Calculated properties

- NiSi in C2/c, no. 15: GGA-PBEsol unit cell volume (16 atoms) 178.8 Å³
- MnRu2PtNi4 in P4/mmm, no. 123: r²SCAN (remark: doubtful) unit cell volume (Z = 1) 101.2 Å³
- Zr4GaSiC2 in P-6m2, no. 187: WC unit cell volume 129.6 Å³, number of formula units Z 1
- LuNbS3O in C2, no. 5: r²SCAN unit cell volume 480.6 Å³, number of formula units Z 4
- SnSbSe3 in R-3, no. 148: rev-vdW-DF2 unit cell volume (hexagonal axes) 850.5 Å³, number of formula units Z 6
- SnSi2O6 in C2, no. 5: PW91 unit cell volume 268.0 Å³, number of formula units Z 2, volume per atom 14.89 Å³
- NbOsSb in F-43m, no. 216: HSE06 unit cell volume (Z = 4) 234.4 Å³, volume per atom 19.53 Å³
- In7P5As2 in I-4m2, no. 119: GFN1-xTB (tight binding) unit cell volume (28 atoms) 755.4 Å³
- TiGe2O6 in C2, no. 5: rigid-ion Morse (force field) unit cell volume (18 atoms) 317.2 Å³
- CuTa2O6 in P4_2/mnm, no. 136: r²SCAN unit cell volume (Z = 2) 204.3 Å³
- Cd3MgSTe3 in P3m1, no. 156: PET-MAD-S 1.6+D3(BJ) (machine-learned potential) unit cell volume 252.6 Å³, number of formula units Z 1
- chalcopyrite CdGeAs2 in I-42d: HSE06+D3 unit cell volume (Z = 4) 387.7 Å³
- CaRhF6 in R-3, no. 148: GGA-PBEsol unit cell volume (hexagonal axes, 24 atoms) 369.0 Å³
- YAl in Cmcm, no. 63: revTPSS unit cell volume (8 atoms) 194.4 Å³
- TiGeO4 in Pnc2, no. 30: r²SCAN unit cell volume 116.4 Å³, number of formula units Z 2
- CuSiP2 in I-42d, no. 122: r²SCAN unit cell volume (16 atoms) 283.7 Å³